[DFT (r2SCAN)] GdO(OH) (gadolinium oxyhydroxide) (space group P21/m, #11): magnetic moment = 0.00 μB per formula unit
[DFT-PBEsol] HfTiCu3 (space group P4mm, #99): magnetic moment = 0.14 μB per formula unit
[DFT (r2SCAN)] V12Sn3Si (space group Pmmm): magnetic moment = 0.00 μB per formula unit
[DFT (r2SCAN)] CaPt2Al2 (space group P4/nmm, #129): magnetic moment = 0.00 μB per formula unit